Calculated properties

| formula | symmetry | theory | remark | result |
|---|---|---|---|---|
| Mo₂N (dimolybdenum nitride) | #166 | r2SCAN+rVV10 | - | unit cell volume (hexagonal axes) 107.5 Å³; number of atoms in the cell 9; volume per atom 11.94 Å³ |
| ordered Sr₀.₂₅Ca₀.₇₅Si₂ | #21 | PET-OMAD-S (machine-learned potential) | - | volume of the unit cell 491.7 Å³; number of atoms in the cell 24; volume per atom 20.49 Å³ |
| intermetallic Mn₂Ni₂Ga | #166 | DFT (r2SCAN) | - | unit-cell volume (hexagonal axes) 186.4 Å³; number of atoms in the cell 15; volume per atom 12.43 Å³ |
| Be₄Te₃Se | #215 | PET-MAD-S 1.6+D3(BJ) (machine-learned potential) | - | unit-cell volume 166.4 Å³; number of formula units Z 1; volume per atom 20.80 Å³ |
| CaCu4Al2 | I4/mmm | DFT (r2SCAN) | - | volume of the conventional unit cell 208.3 Å³; number of formula units Z 2 |
| wolframite nickel tungstate | - | DFT-PBEsol | not the ground state | cell volume V 124.7 Å³; number of formula units Z 2; volume per atom 10.39 Å³ |
| chalcopyrite magnesium silicon phosphide | - | PET-MAD-S 1.6 (machine-learned potential) | - | unit cell volume (16 atoms) 335.6 Å³ |
| CdIn₂PbO₆ (cadmium indium lead oxide) | #146 | hybrid DFT (HSE06) | - | unit cell volume (hexagonal axes) 397.0 Å³; number of formula units Z 3; volume per atom 13.23 Å³ |
| BaCaZnSe₃ (barium calcium zinc selenide) | #11 | DFT-PBEsol | - | volume of the unit cell 317.7 Å³; number of formula units Z 2; volume per atom 26.48 Å³ |
| La₅Ge₃N | #140 | DFT (r2SCAN) | - | conventional cell volume (36 atoms) 997.9 Å³ |
| BaBe₂N₂ (barium beryllium nitride) | #140 | r2SCAN+rVV10 | - | cell volume V (Z = 4) 266.6 Å³ |
| ordered PbSe₀.₆Te₀.₄ | #166 | MACE-MPA-0 (machine-learned potential) | - | unit cell volume (hexagonal axes, 30 atoms) 967.1 Å³ |